Compound & Symmetry & Method & Remark & Result \\
\hline
Ta2Mo4Co7 & R3m & PW91 & another spin order may be lower & magnetic moment 1.21 μB/formula unit \\
orthorhombic LaCo$_4$Al & Cmmm, No. 65 & optB88-vdW & other calculations of this phase find no net moment & total spin moment 4.20 μB/formula unit \\
rhombohedral Ti$_3$V$_2$Os$_3$ & R-3m, No. 166 & OFR2 & - & magnetic moment 0.00 μB/formula unit \\
Ho3Co2Ge4 & C2/m & DFT (r2SCAN) & 4f moments left out & net magnetic moment 0.00 μB/formula unit \\
tetragonal Cu$_2$InBSe$_4$ & I-4, No. 82 & DFT-PBEsol & - & magnetic moment 0.00 μB/formula unit \\
trigonal Fe$_9$Al$_2$Si & P-3m1, No. 164 & DFT (r2SCAN) & another spin order may be lower & total magnetic moment 21.65 μB per formula unit \\
Zr5Si3 & I4/mcm & DFT (r2SCAN) & - & magnetic moment 0.00 μB/formula unit \\
NaPb2CeTe4 & P2/m & r2SCAN+rVV10 & - & net magnetic moment 1.00 μB per formula unit \\
orthorhombic WCrPt$_2$ & Cmmm, No. 65 & DFT-PBEsol & not the ground state & total spin moment 1.61 μB/formula unit \\
trigonal PdSn$_2$S$_6$ & P-31m, No. 162 & HSE06+D3 & - & total magnetic moment per formula unit 0.00 μB \\
cubic CsAlO$_2$ & Fd-3m, No. 227 & hybrid DFT (HSE06) & - & total magnetic moment 0.00 μB/formula unit \\
rhombohedral Mn$_3$NiS$_6$ & R-3, No. 148 & DFT (r2SCAN) & doubtful; another spin order may be lower & net moment per formula unit 9.0 μB \\
monoclinic CsBa$_2$I$_5$ & P2$_1$/c, No. 14 & r2SCAN+rVV10 & - & net moment 0.00 μB/formula unit \\
LiNbO3-type FeScO$_3$ & - & DFT (r2SCAN) & - & magnetic moment 0.00 μB/formula unit \\
trigonal CrTiTaN$_3$ & P-3m1, No. 164 & LAK & another spin order may be lower & total magnetic moment 2.11 μB per formula unit \\
Na2FeP2O7 & P-421m & DFT (r2SCAN) & - & magnetic moment per formula unit 0.00 μB \\